| Crystal | Symmetry | Functional | Magnetic-ion contribution to the states at the poorer edge of the DMFT gap (0 if there is no gap or a wide band sets it) [%] |
|---|---|---|---|
| RbV<sub>5</sub>Se<sub>8</sub> | C2/m | PBEsol+DMFT at 600 K with a fixed double counting | 0.00 |
| L12 ScRh<sub>3</sub> | - | r2SCAN+DMFT at 600 K with a fixed double counting | 0.00 |